| Crystal | Space group | Theory | Calculated excess of the least direct gap over the band gap in TASK [eV] |
|---|---|---|---|
| YZnAsO | R-3m | TASK | 0.22 |
| CuSc<sub>5</sub>S<sub>8</sub> | F-43m | TASK | 0.00 |
| LiBa3Ti5Ta3O21 | Cmc21 | TASK | 0.00 |
| In<sub>4</sub>SnSe<sub>4</sub> | Pa-3 | TASK | 0.00 |